DFT results

Compound, Space group, Method, Undoped thermopower at 900 K with ∇T along the direction of best electrical conduction [uV/K], Undoped Seebeck coefficient along the second-best conducting direction at 900 K [uV/K], Zero-doping Seebeck coefficient at 900 K in the third most conductive principal direction [uV/K]
KTlO, "C2/m, No. 12", HSE06 + SOC, -776, -409, -620